First-principles data

CaCo2P2 [#129] | r2SCAN | unit cell volume 137.4 Å³ | number of formula units Z 2
ordered W0.5Mo1.5Ta [#35] | r2SCAN+SOC | unit cell volume 196.9 Å³ | number of atoms in the cell 12
AgAuCd2 [#225] | LDA | unit cell volume 279.6 Å³ | number of formula units Z 4
SeTeZn2 [#160] | Stillinger-Weber (force field) | unit cell volume (hexagonal axes) 307.7 Å³ | number of formula units Z 3
Ca4In2Ga2P3N [I4mm] | MACE-MPA-0 (machine-learned potential) | unit cell volume 548.8 Å³ | number of formula units Z 2 | volume per atom 22.87 Å³
IrNb3 [#223] | LDA | unit cell volume 130.9 Å³ | number of atoms in the cell 8 | volume per atom 16.37 Å³
Cr2Ta3 [#139] | PET-OMat-S (machine-learned potential) | unit cell volume (Z = 2) 155.4 Å³
BiSi3 [#229] | WC | unit cell volume 164.7 Å³ | number of atoms in the cell 8
La3LuS6 [#156] | r2SCAN+SOC | unit cell volume (10 atoms) 256.9 Å³
LaSc2BiO6 [Pmm2] | MACE-MPA-0 (machine-learned potential) | unit cell volume (Z = 1) 156.8 Å³ | volume per atom 15.68 Å³
Mo7Ru [#229] | SevenNet-l3i5 (machine-learned potential) | unit cell volume 252.0 Å³ | number of atoms in the cell 16
AgBr6Cs2Pb [#87] | HSE06 | unit cell volume 724.2 Å³ | number of formula units Z 2 | volume per atom 36.21 Å³
Ge3MoSi3W2 [#8] | SevenNet-l3i5 (machine-learned potential) | unit cell volume 262.3 Å³ | number of atoms in the cell 18 | volume per atom 14.57 Å³
CoFe3LuSc [#160] | r2SCAN | unit cell volume (hexagonal axes, 18 atoms) 269.5 Å³
FeMnSiTi [#216] | r2SCAN | unit cell volume (Z = 4) 184.5 Å³
InRuSc2 [#123] | r2SCAN | unit cell volume (Z = 1) 77.32 Å³
AlSb [F-43m] | PBEsol | unit cell volume (8 atoms) 234.8 Å³
AgBi [#63] | LDA | unit cell volume 185.5 Å³ | number of formula units Z 4
ZrTaPt8 [Cmmm] | PBEsol | unit cell volume 313.1 Å³ | number of formula units Z 2
LiAu [R-3m] | PBEsol | unit cell volume (hexagonal axes) 92.11 Å³ | number of atoms in the cell 6
Al2In4NSb5 [#6] | MACE-MPA-0 (machine-learned potential) | unit cell volume 359.0 Å³ | number of formula units Z 1
Co2NiPd [#47] | EAM (force field) | unit cell volume 48.73 Å³ | number of atoms in the cell 4
GaN [P42/mnm] | LDA | unit cell volume (8 atoms) 96.38 Å³
CdHgTe4Zn2 [#8] | PBEsol | unit cell volume 495.9 Å³ | number of atoms in the cell 16